Simulation summary

At the a learned potential level, Al<sub>0.57</sub>Si<sub>0.43</sub>O<sub>x</sub>N<sub>y</sub> glass (N/(N+O) = 0.26) shows a density of 2.785 g/cm³, a number density of 82.885 atoms/nm³ and a mean coordination of the cations of 4.179.
At the r²SCAN level, antiperovskite Sr<sub>3</sub>NSb (-1% biaxial strain parallel to (001)) shows a density of 4.800 g/cm³, a mean distance to the nearest neighbour of 2.792 Å, a shortest distance from Sb to its first shell of neighbours of 3.636 Å, a longest distance from Sb to its first shell of neighbours of 3.662 Å and a strain normal to the (001) plane of 0.388 %.
At the r²SCAN level, CaAl<sub>2</sub>Si<sub>2</sub> [P-3m1, no. 164] shows a density of 2.37 g/cm³, an energy above competing phases of -69 meV/atom, a cohesive energy of 4.08 eV/atom and a states at Fermi level of 0.09 per eV per atom.
According to r²SCAN, Si15As11 [P2/m] has a density of 3.17 g/cm³, an energy above competing phases of 29 meV/atom and a cohesive energy of 3.98 eV/atom.
At the r2SCAN+U level, orthorhombic LaTiO3 [Pnma] shows a density of 6.18 g/cm³ and an energy above competing phases of -69 meV/atom.
At the r²SCAN level, SrYPb<sub>6</sub> [Fm-3m, no. 225] shows a density of 9.851 g/cm³, a mean distance to the nearest neighbour of 3.484 Å, a lattice constant a of 9.855 Å, a mean distance from Y to its 12 nearest neighbours of 3.484 Å and a mean distance from Sr to its 12 nearest neighbours of 3.484 Å.
At the r²SCAN level, Zn<sub>4</sub>SeTe<sub>3</sub> [P3m1, no. 156] shows a density of 5.537 g/cm³, a mean distance to the nearest neighbour of 2.573 Å, a lattice constant a of 4.240 Å, a lattice constant c of 13.93 Å and a mean distance from the Zn site to its 4 nearest neighbours of 2.603 Å.
According to r²SCAN, glassy Fe<sub>69</sub>Co<sub>16</sub>Sc<sub>15</sub> (remark: a learned potential made the glass) has a density of 6.795 g/cm³, a mean coordination of 12.53, a mean bond length of 2.662 Å and a formation energy of 0.034 eV/atom.